First-principles data

Q: What does r2SCAN meta-GGA give for the monoclinic Ag3YP2S8(001) surface [C2/c] (P termination above 2 S and S)?
A: The γ_surf is 0.44 J m-2.

Task: estimate the r2SCAN meta-GGA result for the (010) surface of BaTi2O5 [Cmcm].
Answer: γ_surf 0.43 J m-2

Task: estimate the r2SCAN meta-GGA result for the cubic AlRuY2(210) surface [Fm-3m].
Answer: γ_surf 1.21 J m-2

Q: What does r2SCAN+U give for the (211) surface of Ba7SrTi8O24 [I4mm]?
A: The γ_surf is 1.11 J m-2.

Q: What does r2SCAN meta-GGA give for the cubic Zn20Ru2Y(110) surface [Fd-3m] (half a layer of RuZn termination above 2 Zn)?
A: The γ_surf is 1.52 J m-2.

Task: estimate the r2SCAN meta-GGA result for the rhombohedral Al10CdO16(01-12) surface [R3m].
Answer: γ_surf 1.22 J m-2

Q: What does r2SCAN+rVV10 give for the monoclinic SnCo2As(10-1) surface [P2_1/c]?
A: The γ_surf is 1.60 J m-2.

Task: estimate the r2SCAN meta-GGA result for the trigonal Zn2Gd5As3O5(01-13) surface [P3m1].
Answer: γ_surf 0.69 J m-2

Q: What does r2SCAN meta-GGA give for the orthorhombic TaDyN2(010) surface [Pnma]?
A: The γ_surf is 2.18 J m-2.

Task: estimate the r2SCAN meta-GGA result for the hexagonal AlPtTi(0001) surface [P6_3/mmc].
Answer: γ_surf 1.59 J m-2

Task: estimate the r2SCAN meta-GGA result for the (201) surface of PbVO3 [P4mm] (remark: may be polar).
Answer: γ_surf 0.80 J m-2

Q: What does HSE06 hybrid DFT give for the tetragonal Ag2LaSi2(100) surface [I4/mmm] (4.3 Å film) (remark: doubtful: it includes the strain energy of another functional's geometry)?
A: The γ_surf is 1.29 J m-2.